Computed values

CoThV2O8 [I-4m2] / r2SCAN+U / smaller of the donor d-orbital contribution to the VBM and the acceptor d-orbital contribution to the CBM 32 %